MnP<sub>2</sub>O<sub>7</sub> in P-1 / r2SCAN+U / cell volume: 242.0 Å³ / number of atoms in the cell: 20 / volume per atom: 12.10 Å³
D022 NbAl3 in I4/mmm / WC / unit cell volume (8 atoms): 125.9 Å³